Calculations on AgIrTi4 [#123] (under an applied pressure of 8 GPa) with r2SCAN meta-GGA yield a lowest optical phonon at the zone centre (negative if imaginary) of 94.49 cm⁻¹.
Calculations on Ag2InGaTe4 [I-4] with rev-vdW-DF2 (remark: doubtful: the pseudopotential, basis or grid may have caused an error) yield a lowest optical phonon at the zone centre (negative if imaginary) of 17.36 cm⁻¹.
Calculations on stannite silver zinc tin sulfide ((001) in-plane biaxial strain of +1%) with WC yield a lowest optical phonon at the zone centre (negative if imaginary) of 35.09 cm⁻¹.
With r2SCAN meta-GGA, we obtain for Zn2HgTe3 [#156] a lowest optical phonon at the zone centre (negative if imaginary) of 24.15 cm⁻¹.
With EAM (force field), we obtain for AlAgZr2 [#123] (+0.5% uniaxial deformation along [110]) a lowest optical phonon at the zone centre (negative if imaginary) of 79.58 cm⁻¹.
With DFT (PBEsol), we obtain for MgCs2H4 [#139] a lowest optical phonon at the zone centre (negative if imaginary) of 62.44 cm⁻¹, a mean electronic relative permittivity of 3.846, a long-wavelength refractive index (mean over directions) of 1.961 and a birefringence (extraordinary less ordinary index) of -0.072.
Calculations on Pb4S3Se3Te2 [#156] with rVV10 yield a lowest optical phonon at the zone centre (negative if imaginary) of -55.90 cm⁻¹.
Calculations on CoAgCuBr4 [#82] with SOGGA yield a lowest optical phonon at the zone centre (negative if imaginary) of 34.74 cm⁻¹.
With PET-OMat-S (machine-learned potential), we obtain for InLa2SrN [#123] a lowest optical phonon at the zone centre (negative if imaginary) of 42.38 cm⁻¹.
Calculations on MoSiGe [#153] (under an applied pressure of 9 GPa) with DFT (PBEsol) yield a lowest optical phonon at the zone centre (negative if imaginary) of 155.0 cm⁻¹.
With DFT (PBEsol), we obtain for Na2LaO6I [R-3] (+2% biaxial strain in the (11-20) plane) a lowest optical phonon at the zone centre (negative if imaginary) of 62.20 cm⁻¹, a mean electronic relative permittivity of 3.735 and a long-wavelength refractive index (mean over directions) of 1.933.
Calculations on Pt3ZrSi2 [#191] (constrained to the ZrCo3Si2 lattice) with r2SCAN meta-GGA yield a lowest optical phonon at the zone centre (negative if imaginary) of -81.79 cm⁻¹.
With MACE-MPA-0 (machine-learned potential), we obtain for Ni4CdSc [#216] (+1% uniaxial deformation along [001]) a lowest optical phonon at the zone centre (negative if imaginary) of 113.3 cm⁻¹.
Calculations on AlGaIn3P5 [#8] (under an applied pressure of 2 GPa) with DFT (PBEsol) yield a lowest optical phonon at the zone centre (negative if imaginary) of 58.89 cm⁻¹.
Calculations on ordered Hf0.75Zr0.25S2 [#164] with HSE06+D3(BJ) yield a lowest optical phonon at the zone centre (negative if imaginary) of 61.52 cm⁻¹.
With rVV10, we obtain for C10H8Cl2F2N2Pt [#2] a lowest optical phonon at the zone centre (negative if imaginary) of 57.00 cm⁻¹.